compound & space group & method & result \\
\hline
Rb2TeS2 & Pmmn, no. 59 & r2SCAN+rVV10 & ΔE vs. competing phases 16 meV per atom \\
Fe2Mn5S8 & P-42m, no. 111 & r²SCAN & ΔE vs. competing phases 35 meV per atom \\
Sc3Pt2Rb3S10 & Cm, no. 8 & r2SCAN+rVV10 & ΔE vs. competing phases 21 meV per atom; cohesion energy 4.71 eV per atom \\
KBr2Cl & P4/mmm, no. 123 & r2SCAN+rVV10 & ΔE vs. competing phases 66 meV per atom \\
La2Ag2Cs2BrCl9 & C2, no. 5 & r2SCAN+rVV10 & ΔE vs. competing phases 42 meV per atom \\
NH4Na2I3 & Imm2, no. 44 & r2SCAN+rVV10 & ΔE vs. competing phases 34 meV per atom \\
TlNa4F5 & R-3m, no. 166 & r2SCAN+rVV10 & ΔE vs. competing phases 36 meV per atom \\
WSnO4 & P21/c, no. 14 & r²SCAN & ΔE vs. competing phases 26 meV per atom \\
TlNa2As5S9 & P1, no. 1 & r2SCAN+rVV10 & ΔE vs. competing phases 29 meV per atom \\
Y2O4 & C2/m, no. 12 & HSE & ΔE vs. competing phases 27 meV per atom \\
SnCoSc & P42/mmc, no. 131 & r²SCAN & ΔE vs. competing phases 252 meV per atom; DOS at E_F 0.69 per eV per atom \\
Pt7Pb3Se12 & Cm, no. 8 & HSE & ΔE vs. competing phases 16 meV per atom \\